CaMgAu2 (space group P4/mmm), +2.4% shear, axes [100] and [001] by vdW-DF → lowest Γ-point phonon frequency excluding acoustic modes (imaginary reported as negative) 57.83 cm-1
CdHgZn3Te5 (space group R3m) by PET-OMat-S (machine-learned potential) → lowest Γ-point phonon frequency excluding acoustic modes (imaginary reported as negative) 20.32 cm-1
Mg2Cu3Zn3 (space group Amm2) by DFT-PBEsol → lowest Γ-point phonon frequency excluding acoustic modes (imaginary reported as negative) 73.23 cm-1, electron-phonon interaction constant lambda 0.219, electron mean free path λ (300 K) 21.00 nm
magnesium peroxide (space group Pa-3), ε_biax = -3% in the (001) plane by optB88-vdW → lowest Γ-point phonon frequency excluding acoustic modes (imaginary reported as negative) 211.8 cm-1
CaMgAgY (space group F-43m), +3.6% strain along [110], no Poisson relaxation by PET-OMat-S (machine-learned potential) → lowest Γ-point phonon frequency excluding acoustic modes (imaginary reported as negative) 49.11 cm-1
BaTiS3 (space group Cmmm) by DFT-PBEsol → lowest Γ-point phonon frequency excluding acoustic modes (imaginary reported as negative) -117.9 cm-1
FeZn2 (space group I41/amd) by MACE-MPA-0 (machine-learned potential) → lowest Γ-point phonon frequency excluding acoustic modes (imaginary reported as negative) 80.42 cm-1
La6BiSbO6 (space group Cm) by MACE-MPA-0 (machine-learned potential) → lowest Γ-point phonon frequency excluding acoustic modes (imaginary reported as negative) 48.01 cm-1
TiPtS2Se2 (space group P3m1), -3% strain along [1-100], no Poisson relaxation by rVV10 → lowest Γ-point phonon frequency excluding acoustic modes (imaginary reported as negative) 32.29 cm-1
CuGaAl (space group P4/nmm) by DFT-PBEsol → lowest Γ-point phonon frequency excluding acoustic modes (imaginary reported as negative) 111.5 cm-1, phonon contribution to the basal-plane electrical resistivity at 300 K 5.611 μΩ cm, ρc (phonon-limited, 300 K) 6.192 μΩ cm, electron-phonon interaction constant lambda 0.334, electron mean free path λ (300 K) 16.97 nm
BaSrAg2P2 (space group P-3m1), ε_biax = -3.6% in the (0001) plane by PET-MAD-S 1.6 (machine-learned potential) → lowest Γ-point phonon frequency excluding acoustic modes (imaginary reported as negative) 79.52 cm-1
HgZnSi2P4 (space group I-4) by PET-MAD-S 1.6+D3(BJ) (machine-learned potential) → lowest Γ-point phonon frequency excluding acoustic modes (imaginary reported as negative) 65.69 cm-1, mean phonon thermal conductivity κph at a temperature of 300 K 7.582 W/(m K), lattice thermal conductivity κ⊥ (normal to c) at 300 K 7.994 W/(m K), lattice thermal conductivity in the c direction at 300 K 6.757 W/(m K), mean phonon thermal conductivity κph at 300 K, excluding phonon-isotope scattering 7.785 W/(m K)
La2InGe (space group P4/mmm) by PET-MAD-S 1.6 (machine-learned potential) → lowest Γ-point phonon frequency excluding acoustic modes (imaginary reported as negative) 52.03 cm-1
In5P3AsSb (space group Cm), ε_biax = +2.25% in the (001) plane by DFT (r2SCAN) → lowest Γ-point phonon frequency excluding acoustic modes (imaginary reported as negative) 46.20 cm-1
Al7As4Sb3 (space group R3m), constrained to the Al7P4Sb3 lattice by DFT-PBEsol → lowest Γ-point phonon frequency excluding acoustic modes (imaginary reported as negative) 29.64 cm-1
Cd4S3Te (space group Cm), -1.5% strain along [100], no Poisson relaxation by hybrid DFT (HSE06) → lowest Γ-point phonon frequency excluding acoustic modes (imaginary reported as negative) 32.76 cm-1